Simulation summary

r2SCAN run on LaPdPtIn in P6_3mc, no. 186 finished: energy above the convex hull = 10 meV atom⁻¹, cohesive energy (E_coh) = 4.98 eV per atom, total density of states (TDOS) at E_F = 0.49 per eV per atom, bare Sommerfeld coefficient = 4.64 mJ/(mol K²), crystal density = 10.45 g cm⁻³, formation energy E_f calculated with spin–orbit coupling (SOC) = -0.938 eV per atom
r2SCAN run on U2ZrS5 in Pnma, no. 62 finished: energy above the convex hull = 0.0 meV atom⁻¹, cohesive energy (E_coh) = 5.84 eV per atom, total density of states (TDOS) at E_F = 0.09 per eV per atom, bare Sommerfeld coefficient = 1.60 mJ/(mol K²), crystal density = 7.13 g cm⁻³, formation energy E_f calculated with spin–orbit coupling (SOC) = -1.890 eV per atom
r2SCAN run on Ti3V2Al3 in Immm, no. 71 finished: energy above the convex hull = 58 meV atom⁻¹, cohesive energy (E_coh) = 4.58 eV per atom, total density of states (TDOS) at E_F = 0.62 per eV per atom, bare Sommerfeld coefficient = 11.76 mJ/(mol K²), crystal density = 4.35 g cm⁻³
r2SCAN run on La8Ga2Sn in C2/m, no. 12 finished: energy above the convex hull = 46 meV atom⁻¹, cohesive energy (E_coh) = 4.11 eV per atom, total density of states (TDOS) at E_F = 0.84 per eV per atom, bare Sommerfeld coefficient = 21.8 mJ/(mol K²), crystal density = 6.63 g cm⁻³, formation energy E_f calculated with spin–orbit coupling (SOC) = -0.440 eV per atom
r2SCAN run on chromium monophosphide (CrP) in Pnma, no. 62 finished: energy above the convex hull = 0.0 meV atom⁻¹, cohesive energy (E_coh) = 4.01 eV per atom, total density of states (TDOS) at E_F = 0.21 per eV per atom, bare Sommerfeld coefficient = 0.98 mJ/(mol K²), crystal density = 4.95 g cm⁻³; vs measured: density 5.49 g/cm³ (theoretical density)
r2SCAN run on Zn2In2Ga3 in C2/m finished: energy above the convex hull = 98 meV atom⁻¹, cohesive energy (E_coh) = 2.23 eV per atom, total density of states (TDOS) at E_F = 0.34 per eV per atom, bare Sommerfeld coefficient = 5.67 mJ/(mol K²), crystal density = 6.94 g cm⁻³
r2SCAN run on Sc2TiNi9 in P4/mmm, no. 123 finished: energy above the convex hull = 24 meV atom⁻¹, cohesive energy (E_coh) = 4.95 eV per atom, total density of states (TDOS) at E_F = 0.68 per eV per atom, bare Sommerfeld coefficient = 19.3 mJ/(mol K²), crystal density = 7.66 g cm⁻³
r2SCAN run on Mg6RhGa12 in R-3, no. 148 finished: energy above the convex hull = 113 meV atom⁻¹, cohesive energy (E_coh) = 2.75 eV per atom, total density of states (TDOS) at E_F = 0.31 per eV per atom, bare Sommerfeld coefficient = 13.9 mJ/(mol K²), crystal density = 5.28 g cm⁻³
r2SCAN run on La2Mg4CoCu in Amm2, no. 38 finished: energy above the convex hull = 53 meV atom⁻¹, cohesive energy (E_coh) = 3.00 eV per atom, total density of states (TDOS) at E_F = 0.52 per eV per atom, bare Sommerfeld coefficient = 9.76 mJ/(mol K²), crystal density = 4.50 g cm⁻³
r2SCAN run on ScTi2V in P4/mmm finished: energy above the convex hull = 87 meV atom⁻¹, cohesive energy (E_coh) = 4.44 eV per atom, total density of states (TDOS) at E_F = 0.80 per eV per atom, bare Sommerfeld coefficient = 7.52 mJ/(mol K²), crystal density = 4.27 g cm⁻³
r2SCAN run on Sc2Zn17 in R-3m, no. 166 finished: energy above the convex hull = 0.0 meV atom⁻¹, cohesive energy (E_coh) = 1.95 eV per atom, total density of states (TDOS) at E_F = 0.23 per eV per atom, bare Sommerfeld coefficient = 10.5 mJ/(mol K²), crystal density = 7.05 g cm⁻³
r2SCAN run on La2PdAu in P2_1/m, no. 11 finished: energy above the convex hull = 8 meV atom⁻¹, cohesive energy (E_coh) = 4.71 eV per atom, total density of states (TDOS) at E_F = 0.90 per eV per atom, bare Sommerfeld coefficient = 8.52 mJ/(mol K²), crystal density = 9.03 g cm⁻³, formation energy E_f calculated with spin–orbit coupling (SOC) = -0.879 eV per atom
r2SCAN run on La11Pt4In9 in Cmmm, no. 65 finished: energy above the convex hull = 0.0 meV atom⁻¹, cohesive energy (E_coh) = 4.55 eV per atom, total density of states (TDOS) at E_F = 0.61 per eV per atom, bare Sommerfeld coefficient = 34.6 mJ/(mol K²), crystal density = 8.20 g cm⁻³, formation energy E_f calculated with spin–orbit coupling (SOC) = -0.895 eV per atom
r2SCAN run on Mg4Ag3Zn in R-3m finished: energy above the convex hull = 16 meV atom⁻¹, cohesive energy (E_coh) = 2.29 eV per atom, total density of states (TDOS) at E_F = 0.26 per eV per atom, bare Sommerfeld coefficient = 4.96 mJ/(mol K²), crystal density = 5.65 g cm⁻³
r2SCAN run on Zr2Cu3Ga4 in Cmce, no. 64 finished: energy above the convex hull = 7 meV atom⁻¹, cohesive energy (E_coh) = 4.26 eV per atom, total density of states (TDOS) at E_F = 0.32 per eV per atom, bare Sommerfeld coefficient = 6.75 mJ/(mol K²), crystal density = 7.81 g cm⁻³
r2SCAN run on YPd6Ge4 in P-6m2, no. 187 finished: energy above the convex hull = 0.0 meV atom⁻¹, cohesive energy (E_coh) = 4.69 eV per atom, total density of states (TDOS) at E_F = 0.38 per eV per atom, bare Sommerfeld coefficient = 9.9 mJ/(mol K²), crystal density = 9.41 g cm⁻³